Simulation summary

PdMnTe in R3m was studied in LDA, where its magnetic moment equals 0.00 μB per formula unit.

Ag8BiIn8Te7S7At in P1 was studied in HSEsol, where its net magnetic moment equals 0.00 μB per formula unit.

Within r²SCAN, Sn3InSb in C2/m is found to have a net magnetic moment of 0.00 μB/formula unit.

In2Cd5Te8 in I-4m2 was studied in r2SCAN+rVV10, where its total spin moment per formula unit equals 0.00 μB.

Within r²SCAN, InPt2Np2 in P4/mbm (remark: not the ground state) is found to have a net magnetic moment of 7.53 μB/formula unit.

MnFeCo2 in P4/mmm was studied in PBEsol, where its total magnetic moment per formula unit equals 8.84 μB.

ScHfNiIr5 in P4/mmm was studied in r²SCAN, where its magnetic moment equals 0.00 μB per formula unit.

NiRuCaO6 in P312 was studied in PBEsol (remark: another spin order may be lower), where its net magnetic moment equals 2.00 μB per formula unit.